With HSE06, we obtain for PaOF3 (space group No. 12) a calculated direct band gap of 5.21 eV.
With HSE06, we obtain for RbFeO(SO4) (space group No. 4) a calculated direct band gap of 4.38 eV and a density of 2.94 g/cc.